First-principles data

Zr3RhPt2ZnIn2 in Amm2 was studied in r²SCAN, where its Zn 3d electron count per atom (filled states) equals 9.9, its centre of gravity of the occupied Zn 3d states with respect to the Fermi energy equals -7.17 eV, its In 5s electron count per atom (filled states) equals 1.1, its centre of gravity of the occupied In 5s states with respect to the Fermi energy equals -6.23 eV, its In 5p electron count per atom (filled states) equals 2.4 and its centre of gravity of the occupied In 5p states with respect to the Fermi energy equals -2.91 eV.
MgPt3Ga3 in R3m was studied in r²SCAN, where its ρ(300 K) equals 17.0 μΩ·cm.
Na2SrLaF8 in I-4m2 was studied in r²SCAN, where its density of states at the Fermi level equals 0.73 per eV per atom.
Ce at the Tb position (CeTb) in Tb3WO6(BO3) in P63 (at the allowed chemical potentials that minimize its formation energy) was studied in r2SCAN with HSE06 band edges (remark: further charges may be stable), where its defect formation energy E^f for a mid-gap Fermi level equals -0.53 eV.
Within rev-vdW-DF2, SiAsS in P-1 (+2.4% uniaxial strain along [100], other dimensions held) is found to have a lowest ω_opt(Γ) (< 0 if imaginary) of 106.2 1/cm.
Within r²SCAN, Sc5Au3 in P63/mcm is found to have a DOS(EF) (with SOC) of 1.16 per eV per atom.
tetraboron carbide (B4C) in Cm (partner: Ag(001)) was studied in r2SCAN+rVV10, where its adhesion energy per unit area on Ag(001) calculated with r2SCAN+rVV10 equals 1.82 J/m^2, its ratio of work of adhesion to work of cohesion for the interface with Ag(001) (DFT, r2SCAN+rVV10) equals 0.71 and its interfacial energy γ with the silver (001) surface calculated using r2SCAN+rVV10 equals 3.49 J/m^2.
Within r2SCAN shifted to the HSE06 gap, Ba3Sc2(PO4)4 in P21/c is found to have a refractive index for 589 nm light polarised parallel to the b-axis of 1.70, an index of refraction at 3° to the a-axis for a wavelength of 589 nm of 1.70 and a 589 nm index of refraction with vibration direction nearly normal to (001) of 1.72.
Within r2SCAN+U+rVV10, the (001) surface plane of cobalt dihydroxide (Co(OH)2) in C2/m (H termination above O) is found to have an out-of-plane displacement of outer hydrogen atoms (positive away from the slab centre) of -0.01 Å.
Ti2GeN in P63/mmc was studied in GGA-PBEsol, where its E_form equals -1.37 eV/atom.
CaCrO4 in Cmcm was studied in r²SCAN, where its highest LO frequency of the IR-active modes equals 1026 1/cm.
Sc6Rh2Al in Immm was studied in r²SCAN, where its real part of the relative permittivity at 633 nm equals -3.3 and its imaginary part of the relative permittivity at 633 nm equals 20.
Y3Rh2Ga in P4/mmm was studied in r²SCAN, where its product of resistivity and electron mean free path along the least favourable axis equals 18.0 ×10⁻¹⁶ Ω m².
MgMnCr4Se8 in F-43m was studied in r²SCAN, where its Mn 3d electron count per atom (filled states) equals 5.3, its normalized first moment of the occupied Mn 3d projected density of states about the VBM equals -3.26 eV, its Cr 3d electron count per atom (filled states) equals 4.7, its normalized first moment of the occupied Cr 3d projected density of states about the VBM equals -2.22 eV, its Se 4p electron count per atom (filled states) equals 4.8 and its normalized first moment of the occupied Se 4p projected density of states about the VBM equals -2.89 eV.
Ca3H3Cl in P4/nmm was studied in r²SCAN, where its shear modulus μ equals 20 GPa and its Young's modulus of elasticity equals 51 GPa.
Te at the P position (TeP) in cadmium germanium diphosphide chalcopyrite (on 1 of 16 sublattice sites) was studied in LAK (remark: doubtful: it includes the strain energy of another functional's geometry), where its energy of substitution equals 1.26 eV.